| Compound | Symmetry | Theory | Electron mass 16° off the ab-plane normal [mₑ] | Electron effective mass along b [mₑ] | me* at 16° from a [mₑ] |
|---|---|---|---|---|---|
| Hg2TeBr3 | P2_1/c | r2SCAN+rVV10 | 0.57 | 0.94 | 1.1 |